First-principles data

PBE0 run on HfO2 (Pca21), Zr on Hf's site next to a vacancy of Hf (remark: Zr_Hf–v_Hf(-4) may not be converged; Zr_Hf–v_Hf can rearrange into a lower defect; v_Hf(-4) may not be converged; v_Hf can rearrange into a lower defect) finished: pairing energy for (Zr_{Hf}-Va_{Hf}) (q = -4) formed from Zr_{Hf} (q = 0) + Va_{Hf} (q = -4) (isolated defects minus complex) = 0.06 eV
DFT (r2SCAN) run on Ta4W2C5 (C2/m) finished: net spin moment = 0.0 μ_B/atom
r²SCAN+rVV10 run on AgCs2S4V (Fddd) finished: formation energy = -1.2 eV atom⁻¹
r²SCAN+rVV10 run on amorphous Ge0.38As0.21Se0.41 (remark: a learned potential made the glass) finished: density = 4.73 g/cm^3
DFT (r2SCAN) run on YCrB4-type AlB4Tm finished: nearest-neighbour B–B distance = 1.72 angstrom, first-neighbor distance r(Al–B) = 2.27 angstrom, first-neighbor distance r(Tm–B) = 2.60 angstrom
r²SCAN+U run on BaSnVF6 (P1) finished: net spin moment = 0.3 μ_B/atom
DFT (r2SCAN) run on PtRhSn2Sr (P4/nmm) finished: first-neighbor distance r(Rh–Sn) = 2.63 angstrom, first-neighbor distance r(Pt–Sn) = 2.69 angstrom, first-neighbor distance r(Sr–Pt) = 3.47 angstrom
DFT (r2SCAN) run on B2Co3Dy (P6/mmm) finished: most intense Raman peak = 562 cm-1